Formula & Space group & Theory & Orientation-averaged linear thermal expansion coefficient αL(300 K) [ppm/K] & Macroscopic Grüneisen parameter at 300 K & Heat capacity Cp at 300 K [J/(mol K)] & Entropy at 298.15 K [J/(mol K)] \\
\hline
ordered CuI0.75Br0.25 & P-43m, cubic & PET-OMAD-S (machine-learned potential) & 15.06 & 1.402 & 49.46 & 89.04 \\